Simulation summary

Compound, Symmetry, Theory, Result
AsCdSbSn, "Cm, no. 8", HSE06, cell volume V 253.5 Å³; number of atoms in the cell 8
lithium protactinium sulfide Li₃PaS₄, "P2/c, no. 13", r²SCAN+rVV10, cell volume V (Z = 2) 305.3 Å³
CuLa₂OP₂, "C2/m, no. 12", r2SCAN, cell volume V 482.7 Å³; number of atoms in the cell 24; volume per atom 20.11 Å³
Li₂PdAl intermetallic, "F4̄3m, no. 216", SCAN, cell volume V 219.1 Å³; number of atoms in the cell 16
half-Heusler MgNiSb, "F4̄3m, no. 216", r2SCAN, cell volume V (Z = 4) 219.6 Å³
ZnGa2GeN4, I-42m, r2SCAN, cell volume V (Z = 2) 182.2 Å³
lead titanium oxide PbTiO₄, "Cmmm, no. 65", PET-MAD-S 1.6 (machine-learned potential), cell volume V (Z = 2) 145.9 Å³
NaV2O5, C2/m, r²SCAN+U, cell volume V (Z = 2) 189.6 Å³
LiC6, P6/mmm, r2SCAN, cell volume V 58.88 Å³; number of atoms in the cell 7
SrSiTeO6, P-6c2, r2SCAN, cell volume V (18 atoms) 231.0 Å³; volume per atom 12.83 Å³
mercury vanadium fluoride HgVF₆, "P4₂/mcm, no. 132", PBE+U, cell volume V (16 atoms) 213.3 Å³
lanthanum copper oxide LaCuO₂, "P6₃/mmc, no. 194", HSE06, cell volume V 144.4 Å³; number of atoms in the cell 8; volume per atom 18.06 Å³
CNZr₂, "P4/nmm, no. 129", PBEsol, cell volume V (8 atoms) 98.30 Å³; volume per atom 12.29 Å³
Ge3Si, Pmma, r2SCAN, cell volume V 176.3 Å³; number of atoms in the cell 8
niobium vanadium silicide NbVSi₂, "Cmmm, no. 65", PET-OMat-S (machine-learned potential), cell volume V (8 atoms) 116.6 Å³
O₈P₂SrZr, "C2/m, no. 12", LDA, cell volume V (Z = 2) 321.2 Å³; volume per atom 13.38 Å³